Crystal  Symmetry  Theory  Result
CaCl5CsMn  C2/c  r²SCAN+U+rVV10  magnetic moment on the manganese atom 4.35 μB
MnNa3S8V3  R-3m  DFT-r2SCAN  magnetic moment on the manganese atom 3.32 μB; magnetic moment on the vanadium atom 1.70 μB
Ba3RhO5  P4/mbm  DFT-r2SCAN  magnetic moment on the rhodium atom 1.30 μB
(NH4)2Co(SO4)2·6H2O Tutton salt  -  r²SCAN+U+rVV10  magnetic moment on the cobalt atom 2.65 μB
Sr8Ca2Ag  Immm  DFT-r2SCAN  magnetic moment on the calcium atom 0.05 μB; magnetic moment on the silver atom 0.03 μB
Al6Co5Cr  Cmmm  DFT-r2SCAN  magnetic moment on the chromium atom 2.80 μB
AlSrY  Cmcm  DFT-r2SCAN  magnetic moment on the strontium atom 0.06 μB; magnetic moment on the yttrium atom 0.19 μB
Cs3YU2Te6  C2/m  r²SCAN+rVV10  magnetic moment on the uranium atom 2.83 μB
SnYZr  P4/nmm  DFT-r2SCAN  magnetic moment on the zirconium atom 0.12 μB
AgS4Ti2  Fd-3m  DFT-r2SCAN  magnetic moment on the titanium atom 0.39 μB
Au5MnZn4  P4/mmm  DFT-r2SCAN  magnetic moment on the manganese atom 4.20 μB
CoHfNiTi  F-43m  DFT-r2SCAN  magnetic moment on the hafnium atom 0.16 μB; magnetic moment on the titanium atom 0.48 μB; magnetic moment on the cobalt atom -1.43 μB; magnetic moment on the nickel atom 0.42 μB
Fe2Rh3Cu  P-3m1  DFT-r2SCAN  magnetic moment on the copper atom 0.09 μB
Tl2Pu2Cl7  Cmmm  r²SCAN+U  magnetic moment on the plutonium atom 5.17 μB
CaCoSi2  R-3m  DFT-r2SCAN  magnetic moment on the cobalt atom 0.74 μB
K3Gd(PO4)2  P21/m  DFT-r2SCAN  magnetic moment on the gadolinium atom 6.86 μB
C22H16CoN14S2  P-1  r²SCAN+rVV10  magnetic moment on the cobalt atom 2.57 μB
CeAu2Cd  Fm-3m  DFT-r2SCAN  magnetic moment on the cerium atom 0.98 μB
Cl8NaNp2  C2/m  r²SCAN+U  magnetic moment on the neptunium atom 3.26 μB
AgSc6Zr2  P-62m  DFT-r2SCAN  magnetic moment on the zirconium atom 0.27 μB
CuF6Fe  R-3  r²SCAN+U  magnetic moment on the copper atom -1.19 μB; magnetic moment on the iron atom 4.01 μB; magnetic moment on the fluorine atom -0.03 μB
C26H24CuF2N4O8  P-1  r²SCAN+rVV10  magnetic moment on the copper atom 0.66 μB
Co3Ni4Pt2  C2/m  DFT-r2SCAN  magnetic moment on the platinum atom 0.37 μB
LaMnO6RuSr  Pc  r²SCAN+U  magnetic moment on the manganese atom 4.01 μB; magnetic moment on the ruthenium atom -1.41 μB
CoPd7  Fm-3m  DFT-r2SCAN  magnetic moment on the cobalt atom 2.38 μB
F9Fr3Hg2Rb  P-3m1  DFT-r2SCAN  magnetic moment on the mercury atom 0.16 μB
C14H22Cl4N2NiO10  P-1  r²SCAN+rVV10  magnetic moment on the nickel atom 1.69 μB
CoIrPd  I4mm  DFT-r2SCAN  magnetic moment on the cobalt atom 2.24 μB; magnetic moment on the iridium atom 0.78 μB; magnetic moment on the palladium atom 0.37 μB
NbTi6Zn  P4/mmm  DFT-r2SCAN  magnetic moment on the niobium atom -0.46 μB
CuF6Li3  Pna2_1  DFT-r2SCAN  magnetic moment on the copper atom 1.22 μB
PuRbS4V  P2_1/m  r²SCAN+rVV10  magnetic moment on the plutonium atom 4.80 μB; magnetic moment on the vanadium atom 0.82 μB
CuFe4O20Sr10  I4/m  r²SCAN+U  magnetic moment on the copper atom -0.81 μB; magnetic moment on the iron atom 3.20 μB